DFT results

Within PET-MAD-S 1.6 (machine-learned potential), Ca2BiBr [R-3m] is found to have a lowest optical phonon at the zone centre (negative if imaginary) of 51.04 cm⁻¹. Within PBEsol+DMFT at 600 K with a fixed double counting, paramagnetic, GdNi4Cd [F-43m] is found to have a paramagnet's gap by DMFT of 0.0 eV, a mass enhancement by DMFT of 1.57, an electronic heat capacity coefficient γ by DMFT, per formula unit of 14.9 mJ/(mol K²), a largest instantaneous local moment along one axis by DMFT of 1.00 μB and a paramagnet's largest lasting local moment along one axis by DMFT of 0.12 μB. Within r²SCAN+rVV10, Cs5U2S4ICl8 [Immm, No. 71] is found to have an electron density of states mass of 8.0 m_e, an effective density of conduction states at 300 K of 5.7e+20 per cm³, a distance to the next conduction band of its spin of 0.05 eV, a hole density of states mass of 9.7 m_e, an effective density of valence states at 300 K of 7.5e+20 per cm³ and a distance to the next valence band of its spin of 0.10 eV. Within HSE06, Sc_{W} in orthorhombic scandium tungstate (Wyckoff 8d, x = 0.14, y = 0.4, z = 0.38) is found to have a transition level above valence band (+3/+2) of 0.56 eV, a transition level below conduction band (+3/+2) of 5.19 eV, a transition level above valence band (+2/+1) of 2.09 eV, a transition level below conduction band (+2/+1) of 3.66 eV, a transition level above valence band (+1/0) of 2.42 eV and a transition level below conduction band (+1/0) of 3.32 eV. Within a photovoltaic cell's simulation (drift-diffusion, with HSE06's gap and AMSET on r²SCAN's bands), MgZnGe2As3P [P1, No. 1] (light: sun, lifetime: 1, gap: HSE06, bands: semilocal) is found to have a cell efficiency in sunlight of 17.4 %, an open-circuit voltage in sunlight of 0.77 V, a short-circuit current per watt in sunlight of 286 mA/W and a fill factor in sunlight of 79 %. Within r2SCAN, BaMg2Ru2O7 [I4/mmm, No. 139] is found to have a volume of 11 Å³/atom. Within SevenNet-l3i5 (machine-learned potential), Tl4Se5Te [I4/m] is found to have an energy of formation of -0.2 eV/atom. Within r2SCAN, EuAlH5 [P2_12_12_1, No. 19] is found to have an energy above hull of 0.0 meV/atom, a cohesive energy of 2.90 eV/atom and a density of 4.38 g/cm³. Within r2SCAN, YPdAu4 [R3m, No. 160] is found to have a nearest neighbours (Au–Au) of 2.71 Å, a nearest neighbours (Pd–Au) of 2.71 Å and a nearest neighbours (Y–Au) of 3.16 Å. Cu6TaNbTe8 [P-4m2, No. 115] was studied in r²SCAN and r²SCAN+rVV10, where its electronic permittivity equals 9.15, its ionic permittivity equals 0.34, its refractive index equals 3.02, its birefringence equals 0.000, its reflectance below the gap equals 0.253 and its electronic polarisability equals 71.8 Å³ per formula unit. Rb2BeBr4 [P2_1/m, No. 11] was studied in r²SCAN+rVV10, where its energy above hull equals 0.0 meV/atom, its cohesive energy equals 3.33 eV/atom and its density equals 3.73 g/cm³. Within r²SCAN+U, TiV2MoO6 [R3, No. 146] is found to have a mean Bader charge (Ti) of 2.33 e, a mean Bader charge (V) of 1.77 e, a mean Bader charge (Mo) of 1.94 e and a mean Bader charge (O) of -1.30 e. zinc-blende aluminum monophosphide (based on the r2SCAN crystal structure) was studied in DD-RSH-CAM, where its calculated band gap equals 2.5 eV. As measured, AlP (F-43m) has a band gap of 2.42 eV (cubic). Within r2SCAN, a (10-12)-oriented surface of Sc2Re3Os [P6_3/mmc, No. 194] is found to have a surface energy of 2.7 J/m2. A (132)-oriented surface of Y5HfIr6 [Cmmm, No. 65] was studied in r2SCAN, where its surface energy equals 1.5 J/m2. Within r2SCAN, LaPtAlGe [Cmcm, No. 63] is found to have a states at Fermi level with spin-orbit coupling of 0.59 per eV per atom.